DFT results

At the AM05 level, the (001) face of Zn2V3N [P4132] (6.5 Å thin film) (remark: doubtful: it includes the strain energy of another functional's geometry) shows a surface energy of 3.35 J/m².

At the DFT-r2SCAN level, LiEu4(CN2)3I3 [P63/mmc] shows a shear modulus of 17.1 GPa, a Young's modulus of 45.8 GPa, a Poisson ratio of 0.34, a density of 5.52 g/cm³, a hydrostatic bulk modulus of 45.9 GPa and a universal anisotropy index of 0.42.